DFT (r2SCAN) predicts that tetragonal Zr2IrAu in P4/mmm has a colour CIELAB (L*) of 79, a colour CIELAB (a*) of 3, a colour CIELAB (b*) of 12 and a colour CIELAB (C*) of 12.

DFT (r2SCAN) predicts that Ce2Ni2In in P4/mbm has a colour CIELAB (L*) of 78, a colour CIELAB (a*) of 1, a colour CIELAB (b*) of 1 and a colour CIELAB (C*) of 1.

r2SCAN+rVV10 gives orthorhombic La3Bi7 in Cmmm a colour CIELAB (L*) of 82, a colour CIELAB (a*) of 0.00, a colour CIELAB (b*) of -2 and a colour CIELAB (C*) of 2.

DFT (r2SCAN) gives monoclinic TaMo10 in C2/m a colour CIELAB (L*) of 81, a colour CIELAB (a*) of 1, a colour CIELAB (b*) of 0.00 and a colour CIELAB (C*) of 1.

DFT (r2SCAN) gives tetragonal Y2Ir5GaB2 in P4/mbm a colour CIELAB (L*) of 76, a colour CIELAB (a*) of 0.00, a colour CIELAB (b*) of 0.00 and a colour CIELAB (C*) of 0.00.

DFT (r2SCAN) gives monoclinic La4Au5Ge2 in P2/m a colour CIELAB (L*) of 77, a colour CIELAB (a*) of 0.00, a colour CIELAB (b*) of 7 and a colour CIELAB (C*) of 7.

DFT (r2SCAN) predicts that Ba2AgAu6Sn in C2/m has a colour CIELAB (L*) of 82, a colour CIELAB (a*) of -1, a colour CIELAB (b*) of 6 and a colour CIELAB (C*) of 6.

DFT (r2SCAN) predicts that Ca3Pd7Ga2 in R-3m has a colour CIELAB (L*) of 81, a colour CIELAB (a*) of 0.00, a colour CIELAB (b*) of 5 and a colour CIELAB (C*) of 5.

r2SCAN+rVV10 predicts that SrLaI4 in C2/c has a colour CIELAB (L*) of 42, a colour CIELAB (a*) of 3, a colour CIELAB (b*) of 1 and a colour CIELAB (C*) of 3.

r2SCAN+rVV10 gives tetragonal Ba4SbAs2 in I-42d a colour CIELAB (L*) of 64, a colour CIELAB (a*) of -4, a colour CIELAB (b*) of 3 and a colour CIELAB (C*) of 5.

DFT (r2SCAN) gives Fe4Co in R-3m a colour CIELAB (L*) of 79, a colour CIELAB (a*) of 1, a colour CIELAB (b*) of 4 and a colour CIELAB (C*) of 4.

DFT (r2SCAN) gives La2Ir2Sn in C2/c a colour CIELAB (L*) of 75, a colour CIELAB (a*) of 1, a colour CIELAB (b*) of 1 and a colour CIELAB (C*) of 2.

DFT (r2SCAN) predicts that rhombohedral Hf4TaC5 in R-3m has a colour CIELAB (L*) of 70, a colour CIELAB (a*) of 0.00, a colour CIELAB (b*) of 4 and a colour CIELAB (C*) of 4.

DFT (r2SCAN) predicts that tetragonal Y2Ni3PtAs4 in P-4m2 has a colour CIELAB (L*) of 76, a colour CIELAB (a*) of -2, a colour CIELAB (b*) of 3 and a colour CIELAB (C*) of 3.

DFT (r2SCAN) predicts that monoclinic Mg2Ag3Ga2 in C2/m has a colour CIELAB (L*) of 83, a colour CIELAB (a*) of 0.00, a colour CIELAB (b*) of -4 and a colour CIELAB (C*) of 4.

DFT (r2SCAN) gives tetragonal La2PdAu4Ga3 in P-4m2 a colour CIELAB (L*) of 79, a colour CIELAB (a*) of -2, a colour CIELAB (b*) of 6 and a colour CIELAB (C*) of 7.